Simulation summary

Task: estimate the r2SCAN+SOC result for PdZrTe2 in No. 156.
Answer: r2SCAN+SOC band gap 0.15 eV

Q: What does DFT-r2SCAN give for Sc4N in No. 217?
A: The formation energy per atom is -0.78 eV/atom.

Task: estimate the r2SCAN+rVV10 with HSE06 band edges result for the tetragonal HgCdTe2(001) [zincblende (100)]/cubic Mg2Ge(110) interface.
Answer: valence band offset E_v(HgCdTe2) − E_v(Mg2Ge) -0.83 eV and conduction band offset E_c(HgCdTe2) − E_c(Mg2Ge) -0.82 eV

Q: What does DFT-r2SCAN give for Co2NiAl4 in No. 166?
A: The L* is 76, the CIELAB a* (+ red, − green) is 0.00, the CIELAB b* is 11 and the C* (CIELAB color) is 11.

Task: estimate the DFT-r2SCAN result for Cu7Ag in No. 225 (at a temperature of 300 K).
Answer: third- to second-order force ratio F_3/F_2 in percent at classical thermal displacements 18 and four-phonon scattering as a percentage of all scattering of heat-carrying phonons 14

Q: What does DD-RSH-CAM give for O vacancy in CaAl4O7 in C2/c (site 4e at 0 0.47 0.25) (remark: further charges may be stable)?
A: The ε(2+/0) − E_v is 5.17 eV and the E_c − ε(2+/0) is 3.12 eV.

Q: What does DFT (LDA) give for neutral V_K (site 2 of 3) in K5F4Cl in No. 166 (40-atom supercell) (remark: doubtful: the moment doesn't fit the electron count, so bands are partly filled on this k-mesh)?
A: The net spin magnetisation per cell is 0.779 μ_B and the highest spin magnetic moment among all atomic sites is 0.169 μ_B.

Task: estimate the DFT-r2SCAN result for Ti2Sn in No. 63.
Answer: incompressibility 104 GPa

Q: What does r2SCAN+rVV10 give for hexagonal antiperovskite Ba3SbN?
A: The effective mass of electrons is 0.41 m_0.

Q: What does DFT-r2SCAN give for Sr4Ag9In13 in P-6m2?
A: The Sr 4d projected DOS at the Fermi level (states/eV per Sr atom) is 0.49, the Ag 4d projected DOS at the Fermi level (states/eV per Ag atom) is 0.062, the In 5s projected DOS at the Fermi level (states/eV per In atom) is 0.077 and the In 5p projected DOS at the Fermi level (states/eV per In atom) is 0.49.

Task: estimate the r2SCAN+rVV10 result for amorphous Pb50Bi30Ba20 oxide (remark: a learned potential made the glass; this method failed its lab check; its conductivities tend to be low).
Answer: Allen-Feldman thermal conductivity at 300 K 0.327 W/m·K and thermal diffusivity (300 K) 0.195 mm²/s

Q: What does DFT-r2SCAN give for a (001)-oriented surface of ordered Hg0.75Zn0.25Te in No. 121?
A: The surface energy σ is 0.16 J m-2.

Q: What does r2SCAN+rVV10 give for hafnium ditelluride (HfTe2) in No. 166?
A: The real part ε_1 of the complex permittivity for 633 nm light is -3.5 and the ε″(633 nm) is 11.

Task: estimate the HISS result for neutral V_O (6-fold site) in a sheet of H2Cd2O3 (28-atom supercell).
Answer: EA 0.98 eV

Task: estimate the DFT-PBEsol result for Nb2MoIr3Co6 in Pmmm (+1.2% biaxial strain in the (001) plane).
Answer: d_max from Nb to its first coordination shell 2.692 angstrom and relative change in the (001) interplanar spacing -1.099 %

Q: What does r2SCAN+rVV10 give for Fr3RbNa2Bi2 in No. 156?
A: The theoretical min. direct gap is 0.20 eV and the bandgap calculated with spin–orbit coupling (SOC) is 0.00 eV.